First-principles data

SrLaGa3O7 [Cmm2] | r2SCAN meta-GGA | volume of the conventional unit cell (Z = 4): 691.7 Å³
Al2GaSb3 [#146] | HSE06 hybrid DFT | unit cell volume (hexagonal axes): 1052 Å³ | number of formula units Z: 6
TiAu2 [I4/mmm] | DFT (PBEsol) | cell volume: 98.53 Å³ | number of atoms in the cell: 6 | volume per atom: 16.42 Å³
ZrSHCl [R3m] | r2SCAN+D3(BJ) | unit cell volume (hexagonal axes, 12 atoms): 203.0 Å³ | volume per atom: 16.92 Å³